First-principles data

Within r²SCAN, Pr7Co6Al7 (P4/mbm) is found to have a density of states at the Fermi level of 0.45 per eV per atom. Within rVV10, monoclinic Hf2TiSe6 (C2/m) is found to have a K0 of 36 GPa. Within r2SCAN+rVV10, Rb2RuCl5F (I4mm) is found to have a CBM effective mass of 45.00 m_e. tetragonal LuNi4P2 (P42/mnm) was studied in r²SCAN, where its density of states at the Fermi level equals 0.66 per eV per atom. Within r²SCAN, NbCoGa (P63/mmc) is found to have a formation energy of -0.25 eV per atom. Within r2SCAN+rVV10 with HSE06 band edges, Co on Zr's site in ZrMo2O8 (C2/m) (in the growth that favours it most) (remark: further charges may be stable) is found to have a formation energy at the VBM for charge state 0 of 2.50 eV, a formation energy at the VBM for charge state -1 of 4.10 eV and a formation energy at the VBM for charge state -2 of 6.63 eV. Within HSE06 + SOC, conduction-band electrons in rhombohedral Sb2SeS2 (R-3m) is found to have a thermoelectric power at 600 K and a carrier density of 1e+18 cm⁻³ of -458 μV K⁻¹, a thermoelectric power at 600 K and a carrier density of 1e+19 cm⁻³ of -265 μV K⁻¹ and a thermoelectric power at 600 K and a carrier density of 1e+20 cm⁻³ of -95 μV K⁻¹. Within r²SCAN, Sc5Ga2Bi (I4/mcm) is found to have a dNN(Ga–Ga) of 2.79 angstrom, a Sc–Ga nearest-neighbor distance of 2.84 angstrom and a Sc–Bi nearest-neighbor distance of 3.11 angstrom. Within r²SCAN, PdIn (Pm-3m) (+1.2% biaxial strain in the (110) plane) is found to have a D(E) averaged from about 0.2 eV below to about 0.2 eV above EF of 0.320 states/eV per atom, a mean carrier speed at the Fermi energy of 10.91 10⁵ m/s, an elastic strain energy of 2.117 meV atom⁻¹ and a half-trace of the in-plane stress tensor (compression negative) of 1.986 GPa. Within r²SCAN, orthorhombic ThVB4 (Cmmm) is found to have a solar absorptance at zero transmittance of 52 %, a light transmittance τv of a 10 nm layer of 27 %, a hyperbolic window width of 0.00 eV and a mean ε2 over 800–2500 nm (interband only, no Drude term) of 28. monoclinic Bi6VO8(PO4)2 (C2) was studied in r2SCAN+U, where its elastic constant C46 equals -0.1 GPa. K_{Ba} in monoclinic BaBi2O4 (C2/m) (in the growth that favours it most) was studied in r2SCAN+rVV10 with HSE06 band edges (remark: further charges may be stable), where its formation energy at the VBM for charge state +1 equals 2.13 eV, its formation energy at the VBM for charge state 0 equals 1.54 eV and its formation energy at the VBM for charge state -1 equals 2.28 eV. Within GGA-PBEsol, tetragonal Au4In3 (I4/mmm) (remark: without LO-TO splitting) is found to have a highest Γ-point phonon frequency of 181 1/cm. trigonal NiNb6S8 (P-3) was studied in r2SCAN+rVV10, where its computed band-gap energy equals 0.00 eV. Within r²SCAN, tetragonal Fe5IrSi2 (P-4m2) is found to have a net spin moment of 1.46 μB/atom. Within r2SCAN + SOC, RbCu2VS4 (Ama2) is found to have a SOC-induced valence-band spin splitting of 0.00 meV, a valence-band spin-splitting coefficient α of 0.07 eV Å and a conduction-band spin splitting Δc of 7 meV. hexagonal ordered TiPtGa0.5Al0.5 (P-6m2) was studied in r²SCAN, where its Bader volume averaged over Ti sites equals 10.4 Å3, its Bader volume averaged over Pt sites equals 25.6 Å3, its Bader volume averaged over Ga sites equals 12.9 Å3 and its Bader volume averaged over Al sites equals 6.9 Å3. Holes in monoclinic Ta12WO33 (C2) was studied in r2SCAN + SOC (remark: The holes are so heavy that they may hop rather than move in bands, which the calculation assumes), where its thermoelectric power at 300 K and a carrier density of 1e+18 cm⁻³ equals 703 μV K⁻¹, its thermoelectric power at 300 K and a carrier density of 1e+19 cm⁻³ equals 504 μV K⁻¹, its thermoelectric power at 300 K and a carrier density of 1e+20 cm⁻³ equals 305 μV K⁻¹ and its thermoelectric power at 300 K and a carrier density of 1e+21 cm⁻³ equals 78 μV K⁻¹. Within GGA-PBEsol, triclinic Bi5SbWO12 (P1) (+4.5% biaxial strain in the (010) plane, other dimensions held) is found to have a lowest Γ-point phonon frequency excluding acoustic modes (imaginary reported as negative) of 48.64 1/cm, a mean electronic dielectric constant ε∞ of 6.208 and a directionally averaged long-wavelength refractive index of 2.492. Within r²SCAN, tetragonal TaRh8 (I4/mmm) is found to have a lightness (L*) of 85, a CIELAB red-green coordinate a* of 4, a CIELAB b* (+ yellow, − blue) of 1 and a metric chroma C*ab of 5. orthorhombic ScIrZn2 (Pmmn) was studied in r²SCAN, where its ε″ (interband, 3 eV) equals 18 and its ε″ (interband, 5 eV) equals 8.8. Within r²SCAN, F_{i}–C_{O} in bixbyite In2O3 (Ia-3) (remark: C_O–F_i(+3) can rearrange into a lower defect; C_O–F_i(+3) may not be converged; the host may rearrange around C_O(+4); F_i can rearrange into a lower defect) is found to have an Eb (positive means attraction) for (C_{O}-F_{i})••• from C_{O}•••• + F_{i}′ of 1.27 eV. monoclinic Ca6CuN (C2/m) was studied in r2SCAN+rVV10, where its EFG tensor eigenvalue Vzz for Cu equals 2.50 ×10²¹ V/m², its EFG asymmetry parameter η at the Cu site equals 0.33, its absolute value of the nuclear quadrupole coupling constant of copper equals 13.3 MHz, its highest NQR transition frequency for Cu equals 6.78 MHz, its EFG tensor eigenvalue Vzz for N equals 0.39 ×10²¹ V/m² and its EFG asymmetry parameter η at the N site equals 0.75. Within r2SCAN+U, gamma-Fe2WO6 is found to have a root-mean-square displacement of oxygen atoms along a at 298 K of 0.073 angstrom, a √⟨u_b²⟩ of O at 298 K of 0.073 angstrom and a u_rms of O along c at 298 K of 0.070 angstrom.